{"compound": "MoRu2Zn", "space_group": "Fm-3m", "method": "vdW-DF3-opt1", "unit cell volume (16 atoms) [Å³]": 222.4, "volume per atom [Å³]": 13.90}
{"compound": "Ti2Si", "space_group": "Cmcm", "method": "r2SCAN", "unit cell volume [Å³]": 184.0, "number of formula units Z": 4}
{"compound": "Tl2Ba2CaCu2O8", "space_group": "I4/mmm", "method": "B3LYP", "unit cell volume (30 atoms) [Å³]": 465.3, "volume per atom [Å³]": 15.51}
{"compound": "SrCa3F8", "space_group": "Pm-3m", "method": "LDA", "unit cell volume [Å³]": 158.2, "number of formula units Z": 1}